DFT results

ZrSr<sub>6</sub>O<sub>8</sub> in #225 by r2SCAN → magnetic moment 0.00 μB/formula unit
Cu<sub>8</sub>ZrMg<sub>3</sub> in #156 by r2SCAN → magnetic moment 0.00 μB/formula unit